compound	symmetry	functional	remark	result
HgCdZn₂Te₂Se₂	C2	Stillinger-Weber (force field)	-	cell volume (16 atoms) 448.5 Å³
ZnMg₃Si₂O₈	R3̄m	rigid-ion Morse (force field)	-	unit cell volume (hexagonal axes) 403.3 Å³; number of formula units Z 3; volume per atom 9.603 Å³
GaPdY	Pnma	GGA-PBEsol	-	volume of the unit cell 228.7 Å³; number of formula units Z 4; volume per atom 19.06 Å³
LaBa₂N₂	R3̄m	rev-vdW-DF2	-	unit cell volume (hexagonal axes, 15 atoms) 402.1 Å³
NbCr₂N₃	P6̄m2	r²SCAN	-	conventional cell volume 57.06 Å³; number of atoms in the cell 6; volume per atom 9.510 Å³
Be₄Ra₂As₃P	Amm2	HSE	-	cell volume 399.8 Å³; number of formula units Z 2
Nb₂ZrCN₂	C2/m	GGA-PBEsol	-	unit-cell volume 133.7 Å³; number of formula units Z 2; volume per atom 11.14 Å³
Cu₅La₂Ge₃	Ibam	r²SCAN	-	volume of the unit cell 713.2 Å³; number of formula units Z 4
NiPdRuSi₆	P3m1	MACE-MPA-0 (machine-learned potential)	-	volume of the unit cell 135.4 Å³; number of formula units Z 1
LaCeSb₂Te₂	P4mm	PET-OMat-S (machine-learned potential)	-	unit cell volume (6 atoms) 183.5 Å³; volume per atom 30.59 Å³
layered MoLiO₂	R3̄m	GGA-PBEsol	-	unit-cell volume (hexagonal axes) 105.4 Å³; number of atoms in the cell 12; volume per atom 8.782 Å³
BaHg2F8	C2	r²SCAN	-	conventional cell volume (22 atoms) 337.3 Å³; volume per atom 15.33 Å³
zinc-blende SiGe	-	LDA	-	unit-cell volume 167.6 Å³; number of formula units Z 4
CrCdO₄	I4₁/amd	GGA-PBEsol	-	volume of the unit cell (24 atoms) 310.6 Å³
CaSi₇N₁₀	Pc	r²SCAN	-	cell volume V (Z = 2) 425.5 Å³; volume per atom 11.82 Å³
SnZnGe2O6	C2/c	r²SCAN	-	volume of the unit cell 585.7 Å³; number of atoms in the cell 40
ordered Mg₀.₇₅Cd₀.₂₅Se	Cmmm	GGA-PBEsol	-	cell volume (16 atoms) 333.5 Å³
cubic perovskite BeRbF₃	-	r²SCAN	-	volume of the conventional unit cell (Z = 1) 55.15 Å³
Cd4ZnHgS6	Cm	PET-OMAD-S (machine-learned potential)	-	conventional cell volume 571.2 Å³; number of atoms in the cell 24; volume per atom 23.80 Å³
Al₂Se₃	Cc	r2SCAN+rVV10	-	conventional cell volume 496.0 Å³; number of atoms in the cell 20; volume per atom 24.80 Å³
Hf₃CN₂	Immm	GGA-PBEsol	-	volume of the unit cell 140.3 Å³; number of formula units Z 2
Ti2Zn2Sn	Cmmm	r2SCAN+rVV10+SOC	-	volume of the conventional unit cell (Z = 2) 163.4 Å³; volume per atom 16.34 Å³
AgZn2InTe4	I-4	r²SCAN	-	unit cell volume 498.4 Å³; number of formula units Z 2; volume per atom 31.15 Å³
Mn₂As₂O₇	C2/m	r²SCAN	not the ground state	unit cell volume 277.8 Å³; number of atoms in the cell 22
YS2	Immm	r²SCAN	-	unit-cell volume 272.8 Å³; number of atoms in the cell 12
SrBaSb₂O₇	Amm2	MACE-MPA-0 (machine-learned potential)	-	unit cell volume (44 atoms) 673.3 Å³; volume per atom 15.30 Å³
Mg₂Pd₂Sc	P3̄m1	r²SCAN	-	volume of the conventional unit cell (5 atoms) 97.33 Å³
OsNaRb₂O₆	Fmm2	r²SCAN	-	cell volume V 617.2 Å³; number of formula units Z 4
PdZr₂As₃	P4̄m2	GGA-PBEsol	-	unit cell volume (Z = 1) 109.9 Å³; volume per atom 18.31 Å³
BaSr4Ca	P4/mmm	GGA-PBEsol	-	unit cell volume (Z = 1) 303.3 Å³
Al₄Ga₃CuCa₂	P4̄m2	vdW-DF3-opt1	-	volume of the conventional unit cell 188.5 Å³; number of atoms in the cell 10
Rh2Si2Se	P-1	r2SCAN+rVV10	-	unit cell volume (Z = 12) 1049 Å³